Formula & Symmetry & Case & Theory & Lowest optical phonon at the zone centre (negative if imaginary) [cm⁻¹] \\
\hline
trigonal Pd$_2$CuSn$_2$ & P-3m1 & - & DFT-HSE06 & 80.81 \\
Ga2Al2N3As & P3m1 & +1% biaxial strain in the (0001) plane & PET-MAD-S 1.6 (machine-learned potential) & 81.22 \\